Simulation summary

MoTaW2 (F-43m, cubic); r²SCAN; cell volume V (16 atoms): 259.7 Å³; volume per atom: 16.23 Å³
Al3As2In3Sb4 (P3m1, trigonal); LDA; cell volume V: 347.4 Å³; number of formula units Z: 1
CGeSi (I-4m2, tetragonal); vdW-DF2; cell volume V: 182.3 Å³; number of formula units Z: 4
AgAuCu (C2/m, monoclinic); r²SCAN; cell volume V: 185.2 Å³; number of atoms in the cell: 12
Ca2Ag8BiSb (P-4m2); PET-MAD-S 1.6 (machine-learned potential); cell volume V: 253.1 Å³; number of formula units Z: 1
MoNb2Ru9 (P-3m1, trigonal); r²SCAN-L; cell volume V (12 atoms): 175.1 Å³
cubic Laves phase Fe2Lu; B3LYP; cell volume V (24 atoms): 401.0 Å³; volume per atom: 16.71 Å³
CdZnPb2As4 (I-4); SG4; cell volume V: 444.8 Å³; number of formula units Z: 2
Al3As2GaN2 (R3m, rhombohedral); GGA-PBEsol; cell volume V (hexagonal axes): 382.1 Å³; number of formula units Z: 3
10H-ZnS (P63mc); r²SCAN; cell volume V (20 atoms): 391.0 Å³
ReFe3 (P63/mmc); SevenNet-l3i5 (machine-learned potential); cell volume V (8 atoms): 91.21 Å³
ErNi2Si2 (I4/mmm, tetragonal); r²SCAN; cell volume V (10 atoms): 144.9 Å³
LuBiO3 (R-3); optB88-vdW; cell volume V (hexagonal axes): 465.3 Å³; number of formula units Z: 6
Hf2Mn3Re (R-3m, rhombohedral); MACE-MPA-0 (machine-learned potential); cell volume V (hexagonal axes): 268.8 Å³; number of formula units Z: 3
BiO2Zr2 (I4/mmm, tetragonal); r²SCAN; cell volume V: 162.8 Å³; number of atoms in the cell: 10
Cs2PtF4Br2 (I4/mmm); PET-MAD-S 1.6+D3(BJ) (machine-learned potential); cell volume V (18 atoms): 423.9 Å³
CsCl-type NbRu; PBE+SOC; cell volume V (Z = 1): 32.16 Å³
CuMoRb2Se4 (Fddd, orthorhombic); r²SCAN+rVV10; cell volume V (64 atoms): 1889 Å³
Pt2Si (diplatinum silicide) (P6_3/mmc, hexagonal); r²SCAN; cell volume V (6 atoms): 89.92 Å³
As2In4NP (P3m1, trigonal); r²SCAN; cell volume V: 194.9 Å³; number of atoms in the cell: 8; volume per atom: 24.36 Å³
La2Zr2O5Se2 (I4/mmm); r²SCAN; cell volume V: 413.8 Å³; number of atoms in the cell: 22
CsCaCuSe2 (Cmme); r²SCAN; cell volume V: 672.5 Å³; number of atoms in the cell: 20
AlLaNi4 (Cmmm, orthorhombic); r²SCAN; cell volume V: 175.4 Å³; number of atoms in the cell: 12; volume per atom: 14.62 Å³
Mg2SSe (R-3m, rhombohedral); GGA-PBEsol; cell volume V (hexagonal axes): 225.1 Å³; number of formula units Z: 3; volume per atom: 18.76 Å³
As3BiCd2Pb2 (C2, monoclinic); HSE; cell volume V: 512.6 Å³; number of formula units Z: 2
C4H12Br2CuN20 (P4nc, tetragonal); SevenNet-l3i5+D3(BJ) (machine-learned potential); cell volume V: 835.1 Å³; number of atoms in the cell: 78; volume per atom: 10.71 Å³
GeNi4Si3 (Pm, monoclinic); r²SCAN; cell volume V: 97.92 Å³; number of atoms in the cell: 8; volume per atom: 12.24 Å³
Cd5STe4 (Cm, monoclinic); r²SCAN; cell volume V: 663.5 Å³; number of formula units Z: 2; volume per atom: 33.17 Å³
Cs3H6Re (Fm-3m, cubic); SCAN+rVV10; cell volume V (40 atoms): 774.0 Å³
Pd2AgSn4 (R-3m); MACE-MPA-0 (machine-learned potential); cell volume V (hexagonal axes): 482.2 Å³; number of formula units Z: 3; volume per atom: 22.96 Å³
Co4Pd4Ni (I4/mmm); MACE-MPA-0 (machine-learned potential); cell volume V: 236.7 Å³; number of atoms in the cell: 18; volume per atom: 13.15 Å³
Sr2YScAg4Zn4 (C2/m); HSE; cell volume V (24 atoms): 565.0 Å³